r2SCAN+rVV10 run on Cs₂SnSbH in P2₁/m, monoclinic finished: volume = 37.9 Å³/atom